First-principles data

Q: What does PET-OMAD-S (machine-learned potential) give for Ga4C3 in R-3m?
A: The unit cell volume (hexagonal axes) is 259.3 Å³ and the number of formula units Z is 3.

Q: What does r2SCAN give for TiMnFe4 in P3m1?
A: The unit cell volume (Z = 1) is 76.80 Å³.

Q: What does PBE+D3(BJ) give for monoclinic Sb3 Sc1 Se3 Te3 in Cm?
A: The unit cell volume (Z = 2) is 565.4 Å³ and the volume per atom is 28.27 Å³.

Q: What does MEAM (force field) give for face-centered cubic Li?
A: The unit cell volume is 85.02 Å³ and the number of atoms in the cell is 4.

Q: What does r²SCAN+U give for Li5Fe2Al3O10 in C2/m?
A: The unit cell volume (40 atoms) is 338.8 Å³ and the volume per atom is 8.470 Å³.

Q: What does r2SCAN give for cubic ZnTe?
A: The unit cell volume is 228.9 Å³ and the number of formula units Z is 4.

Task: estimate the r²SCAN+rVV10 result for monoclinic Be1 Br4 Ga1 Rb1 in P21/m.
Answer: unit cell volume 408.9 Å³ and number of atoms in the cell 14

Q: What does r2SCAN give for monoclinic K1 S1 Sb1 in P21/m?
A: The unit cell volume is 211.2 Å³ and the number of atoms in the cell is 6.

Q: What does r²SCAN+rVV10 give for orthorhombic Bi2 La3 Te1 in Immm?
A: The unit cell volume is 425.8 Å³ and the number of formula units Z is 2.

Q: What does PET-MAD-S 1.6 (machine-learned potential) give for MoWPt4 in C2/m?
A: The unit cell volume is 182.1 Å³ and the number of formula units Z is 2.

Task: estimate the PBEsol result for orthorhombic Hf6 Ir2 Mn3 Ni1 in Immm.
Answer: unit cell volume 380.3 Å³ and number of formula units Z 2

Q: What does r2SCAN give for orthorhombic Cl2 Ge1 H2 Si1 in Pmmn?
A: The unit cell volume is 288.6 Å³, the number of atoms in the cell is 12 and the volume per atom is 24.05 Å³.

Task: estimate the PBEsol result for rhombohedral Ba2 H3 In3 Sn3 Sr1 in R3.
Answer: unit cell volume (hexagonal axes, Z = 3) 897.1 Å³

Task: estimate the r²SCAN+SOC result for Ba6Sr2Pd in Fm-3m.
Answer: unit cell volume 2116 Å³, number of atoms in the cell 36 and volume per atom 58.76 Å³

Task: estimate the MACE-MPA-0 (machine-learned potential) result for CrGaF6 in R-3.
Answer: unit cell volume (hexagonal axes, Z = 3) 310.8 Å³

Task: estimate the PBE+D3 result for trigonal As2 In3 P1 in P3m1.
Answer: unit cell volume (Z = 1) 168.6 Å³

Task: estimate the r²SCAN+rVV10 result for triclinic F6 Sb1 Te2 in P-1.
Answer: unit cell volume (Z = 2) 332.8 Å³ and volume per atom 18.49 Å³

Q: What does vdW-DF3-opt2 give for CuAu-type NbIr?
A: The unit cell volume (Z = 1) is 31.58 Å³.

Q: What does MACE-MPA-0 (machine-learned potential) give for cubic In1 Pd3 in Pm-3m?
A: The unit cell volume (4 atoms) is 67.20 Å³ and the volume per atom is 16.80 Å³.

Q: What does r²SCAN+rVV10 give for 2H-VS2?
A: The unit cell volume (6 atoms) is 106.4 Å³.

Q: What does r²SCAN+rVV10 give for rhombohedral As1 F6 N1 O1 in R3?
A: The unit cell volume (hexagonal axes, 27 atoms) is 343.2 Å³.

Task: estimate the r²SCAN+rVV10 result for monoclinic Cu1 Hg1 I6 In1 in C2.
Answer: unit cell volume 1564 Å³, number of formula units Z 4 and volume per atom 43.44 Å³

Q: What does PBEsol give for monoclinic Li2 Na2 O2 S2 Zr1 in C2/m?
A: The unit cell volume is 266.0 Å³, the number of formula units Z is 2 and the volume per atom is 14.78 Å³.

Q: What does r2SCAN give for L12 TaRh3?
A: The unit cell volume (Z = 1) is 57.68 Å³ and the volume per atom is 14.42 Å³.

Q: What does PBE give for Dy4La3Fe16 in I-42m?
A: The unit cell volume is 782.9 Å³ and the number of atoms in the cell is 46.

Q: What does r2SCAN give for Ca2NdAg2 in P4/mbm?
A: The unit cell volume (Z = 2) is 286.4 Å³.

Q: What does HSE06 give for tetragonal Cs2 Cu1 Sb1 Se4 in I-4?
A: The unit cell volume is 551.4 Å³ and the number of atoms in the cell is 16.

Q: What does r2SCAN give for CdGeN2 in I-42d?
A: The unit cell volume is 210.1 Å³ and the number of formula units Z is 4.

Q: What does PBE+D3(BJ) give for trigonal S1 Se1 Ti1 in P3m1?
A: The unit cell volume (9 atoms) is 173.7 Å³.

Q: What does r²SCAN-L give for tetragonal C1 N2 Zn1 in I-4m2?
A: The unit cell volume is 104.9 Å³ and the number of atoms in the cell is 8.

Task: estimate the PET-OMat-S (machine-learned potential) result for monoclinic N1 Zn1 Zr2 in C2/m.
Answer: unit cell volume (8 atoms) 130.2 Å³

Task: estimate the rev-vdW-DF2 result for orthorhombic Ge2 S1 Se1 in Pmc21.
Answer: unit cell volume (8 atoms) 177.6 Å³ and volume per atom 22.19 Å³